Simulation summary

Calculations on the point defect He(i) in HfZr5N3 (Cmmm, #65) with r2SCAN meta-GGA yield a binding energy of one added He atom of -2.68 eV, a volume that one added He atom takes up of 1.9 Å³ and a change of the cell's net moment with one He atom added of 0.00 μB.
With r2SCAN meta-GGA, we obtain for CaAg2TiS4 (I-42m, #121) an electron Frohlich coupling of 1.16, an electron polaron binding of 41 meV, an electron polaron mass of 1.2 m_e, a hole Frohlich coupling of 1.23, a hole polaron binding of 43 meV and a hole polaron mass of 1.3 m_e.
With r2SCAN meta-GGA, we obtain for CaNb2O(P4O13)(P2O7) (C2/m) a formation energy of -2.59 eV/atom.
With r2SCAN meta-GGA, we obtain for the (01-12) surface of Sr3MoO6 (R-3) (ending in Sr over 2 O and Sr, from the bulk band edges) a surface electron affinity of 1.49 eV.
Calculations on C10H8BrNO3 (P2_1, #4) with r2SCAN+rVV10 yield a mean Bader charge (C) of 0.27 e, a mean Bader charge (H) of 0.11 e, a mean Bader charge (O) of -0.98 e, a mean Bader charge (N) of -0.66 e and a mean Bader charge (Br) of -0.01 e.
With HSE06 hybrid DFT, we obtain for TlAg2F6 (P2_1/c, #14) a sizes of the largest moments within atomic spheres (Ag) of 0.34 μB.
Calculations on a tetragonal SnO2(100)/hexagonal AlN(10-10) junction with r2SCAN+rVV10 yield a work of separation of 2.76 J/m², a shortest distance across of 1.82 Å and an interface dipole of 2.12 eV.
With r2SCAN meta-GGA, we obtain for Rh2B (Fdd2) a resistivity times mean free path along worst axis of 13.5 ×10⁻¹⁶ Ω m².
With r2SCAN+U, we obtain for CoAl3O6 (R3, #146) (calculated at 300 K) a frequency below which heat is carried in 100 nm grains (50%) of 192 cm-1 and a frequency below which heat is carried in 100 nm grains (90%) of 389 cm-1.
Calculations on the (001) surface plane of Ti6CN3 (P2_1/m, #11) (film 8.3 angstroms in thickness) with r2SCAN meta-GGA yield a mean distance to the nearest neighbour of 2.046 Å, a distance between the film's outermost nuclei of 7.321 Å and a shortest distance between two atoms of 1.943 Å.
With r2SCAN+rVV10, we obtain for Ba6Sb2I3Cl (C2/m, #12) an electrons per atom (filled shells, I 5p) of 5.7, a band centre from the Fermi level (filled shells, I 5p) of -5.43 eV, an electrons per atom (filled shells, Cl 3p) of 5.8 and a band centre from the Fermi level (filled shells, Cl 3p) of -6.67 eV.
Calculations on Y4C3 (I-43d) with r2SCAN meta-GGA yield a strongest Raman line of 128 cm-1, a strongest Raman line percent of area of 55, a strongest Raman line efficiency of 27000 ×10⁻⁹ per cm per sr, a total Raman efficiency of 49000 ×10⁻⁹ per cm per sr and a mean electronic permittivity of 13.75.